DFT results

Formula; Space group; Functional; θ_CW [K]; Spin wave (SW) bandwidth W_SW [meV]; Spin-wave stiffness [meV Å²]; Exchange stiffness A [pJ/m]
Co3 O16 P4 V1; Pm; r²SCAN+U; -162; 27; 185; 0.55